DFT results

Calculations on orthorhombic Zn2Pt2Rh2NbTa (C222, #21) with hybrid DFT (HSE06) yield a lowest optical phonon at the zone centre (negative if imaginary) of 83.37 cm⁻¹.
With DFT-PBEsol, we obtain for CdZn3O4 (P-4m2) a lowest optical phonon at the zone centre (negative if imaginary) of 63.34 cm⁻¹.
With AM05, we obtain for atokite (SnPd3) ((001)-plane biaxial strain: +2.4%) a lowest optical phonon at the zone centre (negative if imaginary) of 95.24 cm⁻¹.
Calculations on tetragonal ZnBa2Te2F2 (P-4m2, #115) with SevenNet-0 (machine-learned potential) yield a lowest optical phonon at the zone centre (negative if imaginary) of 49.10 cm⁻¹.
Calculations on trigonal Pt3HfS8 (P-3m1, #164) ((0001)-plane biaxial strain: -3%) with r2SCAN+D3(BJ) (remark: doubtful) yield a lowest optical phonon at the zone centre (negative if imaginary) of 20.01 cm⁻¹.
With hybrid DFT (HSE06), we obtain for monoclinic Li3NaB2F10 (C2/m, #12) a lowest optical phonon at the zone centre (negative if imaginary) of -93.85 cm⁻¹.
With PET-OMAD-S (machine-learned potential), we obtain for trigonal Sc2YLi3S3Te3 (P31m, #157) ((10-10)-plane biaxial strain: -1.6%) a lowest optical phonon at the zone centre (negative if imaginary) of 57.94 cm⁻¹.
With DFT (r2SCAN), we obtain for VBiO5 (C2/c) a lowest optical phonon at the zone centre (negative if imaginary) of 33.81 cm⁻¹.
With DFT-PBEsol, we obtain for tetragonal Cu8Ru (I4/mmm, #139) (lattice fixed to that of RuNi8) a lowest optical phonon at the zone centre (negative if imaginary) of 163.2 cm⁻¹.
Calculations on SnGeSiO6 (P312) with DFT-PBEsol yield a lowest optical phonon at the zone centre (negative if imaginary) of 200.2 cm⁻¹.
With DFT-PBEsol, we obtain for SiO2 (P6322) (+0.8% uniaxial strain along [0001]) a lowest optical phonon at the zone centre (negative if imaginary) of 15.99 cm⁻¹.
With PET-OMat-S (machine-learned potential), we obtain for Hf8NiAg3 (P4/mmm) a lowest optical phonon at the zone centre (negative if imaginary) of 30.81 cm⁻¹.
With hybrid DFT (HSE06), we obtain for rhombohedral SrClBr (R-3m, #166) a lowest optical phonon at the zone centre (negative if imaginary) of 58.95 cm⁻¹.
Calculations on YScAg (I4mm) with SevenNet-l3i5 (machine-learned potential) yield a lowest optical phonon at the zone centre (negative if imaginary) of 79.51 cm⁻¹.
With hybrid DFT (HSE06), we obtain for tetragonal ordered Ba0.5Sr1.5Zn (P4mm, #99) (+2% axial strain along [001] at fixed cross-section) a lowest optical phonon at the zone centre (negative if imaginary) of 28.33 cm⁻¹.
With PET-OMAD-S (machine-learned potential), we obtain for rhombohedral Zn5SSe3Te (R3m, #160) a lowest optical phonon at the zone centre (negative if imaginary) of -34.22 cm⁻¹.
Calculations on orthorhombic Mn3FeB2 (Fmm2, #42) with hybrid DFT (HSE06) yield a lowest optical phonon at the zone centre (negative if imaginary) of 93.34 cm⁻¹.
Calculations on CaMg2P2 (P-3m1) (-3.6% uniaxial strain along [0001], other dimensions held) with DFT-PBEsol yield a lowest optical phonon at the zone centre (negative if imaginary) of 171.9 cm⁻¹.
With DFT-PBEsol, we obtain for monoclinic Ge5C3 (Cm, #8) ((001)-plane biaxial strain: -1%) a lowest optical phonon at the zone centre (negative if imaginary) of 77.41 cm⁻¹.
Calculations on monoclinic LaFCl2 (C2/c, #15) with SevenNet-0 (machine-learned potential) yield a lowest optical phonon at the zone centre (negative if imaginary) of 56.45 cm⁻¹.
Calculations on K3InP2 (Ibam) with DFT (r2SCAN) yield a lowest optical phonon at the zone centre (negative if imaginary) of 55.06 cm⁻¹.
Calculations on orthorhombic InPdTi (Cmcm, #63) with MACE-MPA-0 (machine-learned potential) yield a lowest optical phonon at the zone centre (negative if imaginary) of 88.43 cm⁻¹.
Calculations on tetragonal VLiNaKS4 (I-4, #82) (lattice fixed to that of KNaLiVSe4) with DFT (r2SCAN) yield a lowest optical phonon at the zone centre (negative if imaginary) of 68.13 cm⁻¹, a mean electronic relative permittivity of 3.994 and a long-wavelength refractive index (mean over directions) of 1.998.
Calculations on rhombohedral AuSr2O2F (R-3m, #166) with DFT-PBEsol yield a lowest optical phonon at the zone centre (negative if imaginary) of 56.88 cm⁻¹.